First-principles data

## Sn₂BiTe (space group I4₁/amd)
r2SCAN+rVV10 results
plasma frequency: 5.71 eV
rms Fermi velocity: 8.97 ×10⁵ m/s
resistivity times mean free path: 14.6 ×10⁻¹⁶ Ω m²
lowest plasma frequency: 5.59 eV
highest plasma frequency: 5.96 eV
resistivity times mean free path along best axis: 13.6 ×10⁻¹⁶ Ω m²

## MgFe₄P₁₂ (space group Im3̄)
DFT-r2SCAN results
plasma frequency: 1.55 eV
rms Fermi velocity: 1.88 ×10⁵ m/s
resistivity times mean free path: 45.5 ×10⁻¹⁶ Ω m²
spin polarisation of current: -4 %

## V₂PtN (space group Cmcm)
DFT-r2SCAN results
plasma frequency: 3.09 eV
rms Fermi velocity: 2.56 ×10⁵ m/s
resistivity times mean free path: 14.5 ×10⁻¹⁶ Ω m²
lowest plasma frequency: 1.79 eV
highest plasma frequency: 3.64 eV
resistivity times mean free path along best axis: 11.0 ×10⁻¹⁶ Ω m²

## antifluorite potassium hexabromoiridate(IV)
r2SCAN+rVV10 results
plasma frequency: 1.54 eV
rms Fermi velocity: 2.30 ×10⁵ m/s
resistivity times mean free path: 48.4 ×10⁻¹⁶ Ω m²
spin polarisation of current: -100 %

## YCu₂In₃ (space group P6/mmm)
DFT-r2SCAN results
plasma frequency: 4.32 eV
rms Fermi velocity: 6.70 ×10⁵ m/s
resistivity times mean free path: 18.7 ×10⁻¹⁶ Ω m²
lowest plasma frequency: 3.97 eV
highest plasma frequency: 4.49 eV
resistivity times mean free path along best axis: 17.1 ×10⁻¹⁶ Ω m²

## SrMg₃Zn₂ (space group P6/mmm)
DFT-r2SCAN results
plasma frequency: 4.49 eV
rms Fermi velocity: 6.26 ×10⁵ m/s
resistivity times mean free path: 16.6 ×10⁻¹⁶ Ω m²
lowest plasma frequency: 4.13 eV
highest plasma frequency: 5.14 eV
resistivity times mean free path along best axis: 12.7 ×10⁻¹⁶ Ω m²

## NpFeCoP₂ (space group I4̄m2)
DFT-r2SCAN results
plasma frequency: 2.34 eV
rms Fermi velocity: 3.10 ×10⁵ m/s
resistivity times mean free path: 30.3 ×10⁻¹⁶ Ω m²
lowest plasma frequency: 2.05 eV
highest plasma frequency: 2.47 eV
resistivity times mean free path along best axis: 27.7 ×10⁻¹⁶ Ω m²

## Cu3Au2 (space group Immm)
DFT-r2SCAN results
plasma frequency: 7.67 eV
rms Fermi velocity: 10.5 ×10⁵ m/s
resistivity times mean free path: 9.12 ×10⁻¹⁶ Ω m²
lowest plasma frequency: 7.53 eV
highest plasma frequency: 7.77 eV
resistivity times mean free path along best axis: 8.24 ×10⁻¹⁶ Ω m²

## Nb5Al3 (space group I4/mcm)
DFT-r2SCAN results
plasma frequency: 2.65 eV
rms Fermi velocity: 2.99 ×10⁵ m/s
resistivity times mean free path: 22.9 ×10⁻¹⁶ Ω m²
lowest plasma frequency: 2.09 eV
highest plasma frequency: 3.52 eV
resistivity times mean free path along best axis: 15.0 ×10⁻¹⁶ Ω m²

## Ba₂AlSnTe₅ (space group Cmc2₁)
r2SCAN+rVV10 results
plasma frequency: 1.61 eV
rms Fermi velocity: 3.28 ×10⁵ m/s
resistivity times mean free path: 66.4 ×10⁻¹⁶ Ω m²
lowest plasma frequency: 0.65 eV
highest plasma frequency: 2.01 eV
resistivity times mean free path along best axis: 41.3 ×10⁻¹⁶ Ω m²

## Zr₃NiAl₃Ge₂ (space group P6̄2m)
DFT-r2SCAN results
plasma frequency: 2.65 eV
rms Fermi velocity: 3.14 ×10⁵ m/s
resistivity times mean free path: 24.2 ×10⁻¹⁶ Ω m²
lowest plasma frequency: 1.70 eV
highest plasma frequency: 3.02 eV
resistivity times mean free path along best axis: 19.0 ×10⁻¹⁶ Ω m²

## YbMn₂Sb₂ (space group P3̄m1)
r2SCAN+rVV10 results
plasma frequency: 0.47 eV
rms Fermi velocity: 1.43 ×10⁵ m/s
resistivity times mean free path: 345 ×10⁻¹⁶ Ω m²
lowest plasma frequency: 0.37 eV
highest plasma frequency: 0.51 eV
resistivity times mean free path along best axis: 300 ×10⁻¹⁶ Ω m²

## La₆Bi₂SbTe₃ (space group C2/m)
r2SCAN+rVV10 results
plasma frequency: 3.53 eV
rms Fermi velocity: 6.09 ×10⁵ m/s
resistivity times mean free path: 24.9 ×10⁻¹⁶ Ω m²
lowest plasma frequency: 3.39 eV
highest plasma frequency: 3.77 eV
resistivity times mean free path along best axis: 22.2 ×10⁻¹⁶ Ω m²

## Cu₂AuAlS₄ (space group I4̄2m)
DFT-r2SCAN results
plasma frequency: 2.81 eV
rms Fermi velocity: 2.64 ×10⁵ m/s
resistivity times mean free path: 19.0 ×10⁻¹⁶ Ω m²
lowest plasma frequency: 2.71 eV
highest plasma frequency: 2.86 eV
resistivity times mean free path along best axis: 17.9 ×10⁻¹⁶ Ω m²

## MgNiTi(PO₄)₃ (space group R3c)
r2SCAN+U results
plasma frequency: 1.03 eV
rms Fermi velocity: 2.37 ×10⁵ m/s
resistivity times mean free path: 117 ×10⁻¹⁶ Ω m²
lowest plasma frequency: 1.00 eV
highest plasma frequency: 1.09 eV
resistivity times mean free path along best axis: 108 ×10⁻¹⁶ Ω m²

## YMgAu (space group P6̄2m)
DFT-r2SCAN results
plasma frequency: 3.91 eV
rms Fermi velocity: 4.38 ×10⁵ m/s
resistivity times mean free path: 15.6 ×10⁻¹⁶ Ω m²
lowest plasma frequency: 3.21 eV
highest plasma frequency: 5.02 eV
resistivity times mean free path along best axis: 9.04 ×10⁻¹⁶ Ω m²

## InGa₃Bi (space group C2/m)
DFT-r2SCAN results
plasma frequency: 5.51 eV
rms Fermi velocity: 8.79 ×10⁵ m/s
resistivity times mean free path: 15.3 ×10⁻¹⁶ Ω m²
lowest plasma frequency: 4.31 eV
highest plasma frequency: 6.56 eV
resistivity times mean free path along best axis: 11.3 ×10⁻¹⁶ Ω m²

## Mg₁₆IrAl₁₂ (space group R3m)
DFT-r2SCAN results
plasma frequency: 3.25 eV
rms Fermi velocity: 4.91 ×10⁵ m/s
resistivity times mean free path: 25.1 ×10⁻¹⁶ Ω m²
lowest plasma frequency: 3.10 eV
highest plasma frequency: 3.32 eV
resistivity times mean free path along best axis: 24.9 ×10⁻¹⁶ Ω m²

## rock-salt mercury telluride (space group Fm3̄m)
r2SCAN+rVV10 results
plasma frequency: 6.45 eV
rms Fermi velocity: 8.78 ×10⁵ m/s
resistivity times mean free path: 11.2 ×10⁻¹⁶ Ω m²

## Fe₆GaB₂ (space group Immm)
DFT-r2SCAN results
plasma frequency: 3.05 eV
rms Fermi velocity: 2.83 ×10⁵ m/s
resistivity times mean free path: 18.2 ×10⁻¹⁶ Ω m²
lowest plasma frequency: 2.91 eV
highest plasma frequency: 3.22 eV
resistivity times mean free path along best axis: 16.5 ×10⁻¹⁶ Ω m²

## La₂YInO (space group P4/mmm)
r2SCAN+rVV10 results
plasma frequency: 3.75 eV
rms Fermi velocity: 4.61 ×10⁵ m/s
resistivity times mean free path: 16.6 ×10⁻¹⁶ Ω m²
lowest plasma frequency: 3.72 eV
highest plasma frequency: 3.77 eV
resistivity times mean free path along best axis: 16.4 ×10⁻¹⁶ Ω m²

## ordered SrPd₂Sb₁.₅As₀.₅ (space group P4̄m2)
DFT-r2SCAN results
plasma frequency: 3.95 eV
rms Fermi velocity: 5.63 ×10⁵ m/s
resistivity times mean free path: 19.9 ×10⁻¹⁶ Ω m²
lowest plasma frequency: 2.20 eV
highest plasma frequency: 4.59 eV
resistivity times mean free path along best axis: 15.1 ×10⁻¹⁶ Ω m²

## Ca6MgAg2 (space group Immm)
DFT-r2SCAN results
plasma frequency: 2.77 eV
rms Fermi velocity: 3.27 ×10⁵ m/s
resistivity times mean free path: 23.2 ×10⁻¹⁶ Ω m²
lowest plasma frequency: 2.44 eV
highest plasma frequency: 3.12 eV
resistivity times mean free path along best axis: 19.3 ×10⁻¹⁶ Ω m²

## ordered LaZn₂In₀.₅Ga₁.₅ (space group P4̄m2)
DFT-r2SCAN results
plasma frequency: 4.75 eV
rms Fermi velocity: 7.89 ×10⁵ m/s
resistivity times mean free path: 18.4 ×10⁻¹⁶ Ω m²
lowest plasma frequency: 3.45 eV
highest plasma frequency: 5.28 eV
resistivity times mean free path along best axis: 15.6 ×10⁻¹⁶ Ω m²